Simulation summary

| Compound | Space group | System | Method | net spin moment [μB/atom] |
|---|---|---|---|---|
| CrAl3 | - | (0001) film, about 9 Å thick, with Ga for the outermost Al | MS0 | 0.76 |
| Ti2Au5As2 | Cmcm | - | r2SCAN+rVV10 | 0.00 |